DFT results

When a Sb(P) center in FePdP in P4/nmm, #129 (1 in 8) is calculated with rev-vdW-DF2, the density of states within about 0.4 eV of the Fermi level is 0.891 states/eV per atom, the spin polarisation near the Fermi level is -39.22 %, the net spin moment of the cell is 4.996 μB and the largest spin moment on one atom is 0.682 μB.
We ran r²SCAN on Na3LaAs2 in P-3m1, #164 and found that its median energy of the optical transitions is 3.454 eV.
When Na2AgSbCl6 in R3, #146 is calculated with r²SCAN+rVV10, the electron density of states mass is 2.1 m_e, the effective density of conduction states at 300 K is 7.4e+19 per cm³, the distance to the next conduction band is 0.71 eV, the hole mass is 1.1 m_e, the hole density of states mass is 2.4 m_e and the effective density of valence states at 300 K is 9.5e+19 per cm³.
When the 237Np Mössbauer resonance in LaScNpO6 in P-31c, #163 is calculated with r²SCAN, the isomer shift against NpAl2 (Np) is -62 mm/s.
When LaRhPtAs2 in P4/nmm is calculated with r²SCAN, the elastic constant (C11) is 193 GPa, the elastic constant (C12) is 100 GPa, the elastic constant (C13) is 116 GPa, the elastic constant (C33) is 199 GPa, the elastic constant (C44) is 61.8 GPa and the elastic constant (C66) is 51.9 GPa.
When Ba6Sn3Al2In in Cm, #8 is calculated with PET-OMat-S (machine-learned potential), the transverse speed of sound in a polycrystal is 1.242 km/s and the elastic Debye temperature is 116.6 K.
We ran r²SCAN+rVV10 on Tl3Cd2PaSe6 in C2/m, #12 and found that its field gradient Vzz (Cd) is -1.14 ×10²¹ V/m², its field gradient's asymmetry (Cd) is 0.12, its field gradient Vzz (Pa) is -6.71 ×10²¹ V/m² and its field gradient's asymmetry (Pa) is 0.27.
When Ba2H3Cl in P-3m1, #164 is calculated with r²SCAN shifted to the HSE06 gap, the onset of direct absorption at 1 per μm is 3.57 eV, the theoretical onset above band gap is 0.54 eV, the onset of direct absorption at 10 per μm is 3.88 eV, the direct absorption at 589 nm is 0.00 per μm and the efficiency of an ideal solar cell 0.5 μm thick by direct absorption is 0.9 %.
We ran r²SCAN+rVV10 shifted to the HSE06 gap on Na2In2Te3S in C2 and found that its theoretical onset above band gap is 0.12 eV, its onset of direct absorption at 10 per μm is 2.98 eV, its direct absorption at 589 nm is 0.00 per μm and its efficiency of an ideal solar cell 0.5 μm thick by direct absorption is 14.4 %.
When K4P2O6·4H2O in Cc, #9 is calculated with r²SCAN, the shear modulus is 13 GPa and the Young's modulus is 36 GPa.
We ran r²SCAN on EuCu in Pm-3m, #221 and found that its magnetic moment is 3.7 μB per atom.
We ran AM05 on HfPt3B in Pm-3m, #221 and found that its volume is 15 Å³ per atom.
We ran DFT-LDA on Sc2IrAgAl4 in Amm2, #38 (-1.5% biaxial strain in the (010) plane) and found that its density of states within about 0.2 eV of the Fermi level is 0.479 states/eV per atom.
When Tl2MnSnF6 in R-3, #148 is calculated with r²SCAN+U, the volume is 17 Å³ per atom.
When Y2Sc2C3 in C2/m, #12 is calculated with r²SCAN, the interband ε2 (0.5 eV) is 4.0, the interband ε2 (0.75 eV) is 6.0, the interband ε2 (1 eV) is 16, the interband ε2 (1.25 eV) is 14, the interband ε2 (1.5 eV) is 11 and the interband ε2 (2 eV) is 11.
When Li2TiF6 (lithium hexafluorotitanate) in P-31m, #162 (on the lattice of Li2HfF6) is calculated with G0W0+BSE, the binding energy of the lowest direct exciton is 3.420 eV, the energy of the lowest bright exciton is 7.010 eV and the refractive index at 589 nm with excitons is 1.540.
When Ca3Ge in P21/m, #11 is calculated with r²SCAN, the field gradient's asymmetry (Ge) is 0.66.
We ran SevenNet-l3i5 (machine-learned potential) on Zr2TaNb2VN2 in I4mm, #107 and found that its volume is 15 Å³ per atom.
We ran Hartree-Fock on CCl3F3Si in C2/m, #12 and found that its theoretical band gap is 15.3 eV.
We ran r²SCAN on trirutile-type magnesium bismuthate and found that its nearest neighbours (Mg–O) is 2.08 Å and its nearest neighbours (Bi–O) is 2.10 Å.
We ran r²SCAN on Y3ONS2 in C2/m and found that its formation energy is -2.7 eV per atom.
When Ce4RhBr5 in C2/m is calculated with r²SCAN+U, the states at the Fermi level is 0.31 per eV per atom.
When a La(Ba) center in Ba2MgBi2 in Cmc21, #36 (site 4a at 0 0.03 0) is calculated with r²SCAN+rVV10 with HSE06 band edges (remark: further charges may be stable), the transition level above valence band (+1/0) is 0.94 eV and the transition level below conduction band (+1/0) is 0.01 eV.
When FrPbF3 in R3c, #161 is calculated with r²SCAN, the mean Bader basin volume (Fr) is 40.4 Å³, the mean Bader basin volume (Pb) is 21.6 Å³ and the mean Bader basin volume (F) is 17.2 Å³.